{"compound": "CaCoTa2N4", "space_group": "Cmcm", "method": "r²SCAN", "states at the Fermi level per eV per atom of its element (Ca 3d)": 0.015, "states at the Fermi level per eV per atom of its element (Co 3d)": 0.18, "states at the Fermi level per eV per atom of its element (Ta 5d)": 0.066, "states at the Fermi level per eV per atom of its element (N 2p)": 0.024}
{"compound": "Sr2Ni3IrGe4", "space_group": "P-4m2", "method": "r²SCAN", "resistivity times mean free path along worst axis [×10⁻¹⁶ Ω m²]": 41.1, "spin polarisation of current [%]": 2}
{"compound": "K3Dy2TmO6", "space_group": "C2/m", "method": "r²SCAN", "electron mass (at 11° from [101]) [m_e]": 0.66, "electron mass (across that direction) [m_e]": 0.67}
{"compound": "Nb2CS MAX phase", "space_group": "P63/mmc", "method": "LDA", "formation energy [eV per atom]": -0.96}
{"compound": "delafossite CuCoO2", "space_group": "R-3m", "method": "PBEsol", "formation energy [eV per atom]": -0.96}
{"compound": "In2Te5(II)", "method": "HSE06", "computed band gap [eV]": 1.36}
{"compound": "CCl3F3Sn", "space_group": "C2/m", "method": "rVV10", "volume [Å³ per atom]": 22.9}
{"compound": "Sc4MgRh5", "space_group": "P4/mmm", "method": "r²SCAN", "shear modulus [GPa]": 66.9, "Young's modulus [GPa]": 174, "Poisson ratio": 0.30, "density [g/cm³]": 7.38, "hydrostatic bulk modulus [GPa]": 144, "universal anisotropy index": 0.07}
{"compound": "In2Se5", "space_group": "I4/m", "method": "MACE-MPA-0 (machine-learned potential)", "shear modulus (Hill average) [GPa]": 11.67, "Young's modulus (Hill average) [GPa]": 26.97, "elastic constant C11 [GPa]": 30.13, "elastic constant C12 [GPa]": -8.21, "elastic constant C13 [GPa]": 8.36, "elastic constant C33 [GPa]": 60.21}
{"compound": "Ti6GaSb", "space_group": "Amm2", "method": "r²SCAN", "electrons per atom (filled shells, Ti 3d)": 3.0, "band centre from the Fermi level (filled shells, Ti 3d) [eV]": -1.17, "electrons per atom (filled shells, Ga 4s)": 1.2, "band centre from the Fermi level (filled shells, Ga 4s) [eV]": -6.77, "electrons per atom (filled shells, Ga 4p)": 2.8, "band centre from the Fermi level (filled shells, Ga 4p) [eV]": -2.31}
{"compound": "Pd2Au8Zn", "space_group": "C2/m", "method": "r²SCAN", "unscreened plasma energy of free electrons [eV]": 7.04, "least unscreened plasma energy over polarisations [eV]": 6.81, "plasmonic quality −ε1/ε2 at 633 nm": 0.67, "sunlight absorbed by an opaque piece [%]": 29, "daylight through a 10 nm film [%]": 33, "width of hyperbolic range [eV]": 0.00}
{"compound": "Ca2BiCrO6", "space_group": "Cmc21", "method": "r2SCAN+U", "magnetisation [T]": 0.080}
{"compound": "monoclinic HfO2", "space_group": "P21/c", "system": "Ba on Hf's site next to interstitial H", "method": "HSE06", "binding energy (positive if they attract) (Fermi level at mid-gap) [eV]": 0.82, "binding energy (positive if they attract) (Fermi level at the conduction band's bottom) [eV]": 0.23}
{"compound": "HgZn2Se3", "space_group": "Cc", "method": "r²SCAN", "powder d [pm/V]": 49.9, "largest d with pump and harmonic polarised alike [pm/V]": 70.4, "Miller ratio [pm/V]": 0.159}
{"compound": "InSbO4", "space_group": "I41md", "method": "r²SCAN", "shear modulus [GPa]": 74.8, "Young's modulus [GPa]": 198, "Poisson ratio": 0.32, "density [g/cm³]": 6.78, "hydrostatic bulk modulus [GPa]": 184, "universal anisotropy index": 4.1, "measured": "InSbO4 (monoclinic): density 6.89 g/cm³"}
{"compound": "LaCu7Zn5", "space_group": "Imm2", "method": "r²SCAN", "reflectance (450 nm) [%]": 59, "reflectance (550 nm) [%]": 63, "reflectance (633 nm) [%]": 73, "reflectance (650 nm) [%]": 74}
{"compound": "Si2SSe3", "space_group": "Cm", "method": "PET-OMAD-S+D3(BJ) (machine-learned potential)", "remark": "doubtful: it relaxed to a cell whose proportions differ from the given one's by over 8%", "volume [Å³ per atom]": 24.2}
{"compound": "glassy Fe0.48Co0.3B0.06P0.16", "method": "r²SCAN", "remark": "a learned potential made the glass", "density [g/cm³]": 7.448, "mean coordination": 12.1, "mean bond length [Å]": 2.505, "formation energy [eV/atom]": -0.0887}
{"compound": "Pd5Au6In", "space_group": "Cmmm", "method": "r²SCAN", "states at the Fermi level [per eV per atom]": 0.39}
{"compound": "D019 PuGa3", "method": "r²SCAN", "states at the Fermi level [per eV per atom]": 0.67}
{"compound": "BaIn2Ge2", "space_group": "P-3m1", "method": "r²SCAN", "quadrupole coupling size (In) [MHz]": 49.7, "highest NQR line (In) [MHz]": 8.28, "field gradient Vzz (Ge) [×10²¹ V/m²]": -1.88, "field gradient's asymmetry (Ge)": 0.00, "quadrupole coupling size (Ge) [MHz]": 8.92, "highest NQR line (Ge) [MHz]": 1.49}
{"compound": "Ti4ZnInN2", "space_group": "P-6m2", "method": "PBEsol", "resistivity at 300 K [μΩ cm]": 71.3}
{"compound": "Sb(0001) in contact with Pt-terminated delafossite-structured PtCoO2(0001)", "method": "r2SCAN+rVV10", "spacing [Å]": 2.08}
{"compound": "Pd2CrO6", "space_group": "P-1", "system": "600 K", "method": "r2SCAN+rVV10", "lattice thermal conductivity within one 100 nm grain (a) [W/(m K)]": 12, "lattice thermal conductivity within one 100 nm grain (b) [W/(m K)]": 4.1, "lattice thermal conductivity within one 100 nm grain (c) [W/(m K)]": 5.7}